1. LaPrMn4Si4 (P4/mmm): r2SCAN conventional cell volume (Z = 1) 183.1 Å³, volume per atom 18.31 Å³
2. C1 N2 Sn1 (R3̄m, No. 166): r2SCAN unit cell volume (hexagonal axes, 12 atoms) 194.6 Å³
3. As2 Be2 Mg1 (P3̄m1, No. 164): PET-MAD-S 1.6 (machine-learned potential) volume of the unit cell 79.63 Å³, number of atoms in the cell 5, volume per atom 15.93 Å³
4. Cu1 Hf1 Si1 (Pnma, No. 62): r2SCAN cell volume V (Z = 4) 179.8 Å³